{"compound": "Zn₃MgO₄", "space_group": "Pm-3m", "method": "DFT-PBEsol", "total (electronic + ionic) dielectric constant": 20.3}
{"compound": "NbS₂ICl", "space_group": "P-1", "method": "r2SCAN+rVV10", "total (electronic + ionic) dielectric constant": 6.6}
{"compound": "monazite-type CaSO4", "space_group": "P21/c", "method": "DFT-r2SCAN", "ρ [g/cm3]": 3.17, "energy above the convex hull of competing phases [meV/atom]": 14, "cohesive energy [eV/atom]": 5.11, "measured": "CaSO4 (Cmcm): density = 2.97 g/cm³ (298 K), cohesive energy = 2887.8 kJ/mol (298 K, standard enthalpy of atomisation)"}
{"compound": "ScI₃O₉", "space_group": "R-3", "method": "r2SCAN+rVV10", "magnetic moment per atom [μB/atom]": 0.00}
{"compound": "Mg6PdAl2", "space_group": "P-62m", "method": "DFT-PBE", "ρ [g/cm3]": 2.85, "energy above the convex hull of competing phases [meV/atom]": 31, "cohesive energy [eV/atom]": 2.36, "electronic density of states at the Fermi level N(EF) [per eV per atom]": 0.36}
{"compound": "Ga4Si3O8", "space_group": "P-1", "method": "r2SCAN with independent particles and HSE06's gap, where absorption reaches 1 per μm", "remark": "by direct transitions alone, 0.17 eV above the indirect gap", "photon energy at α = 1 × 10⁴ cm⁻¹ [eV]": 1.69}
{"compound": "Be₄Ni₅B", "space_group": "C2/m", "method": "DFT-r2SCAN", "atomic volume [A^3/atom]": 8.5}
{"compound": "zinc-blende ZnS", "space_group": "F-43m", "system": "point defect N_{S}, N doping level: 25%", "method": "DFT-HSE06", "calculated maximum bandgap in the neighbourhood of the Fermi energy [eV]": 2.497, "calculated energy separation between the highest filled and lowest empty states [eV]": 0.000, "measured": "undoped ZnS (zincblende, F-43m): band gap = 3.66 eV (300 K)"}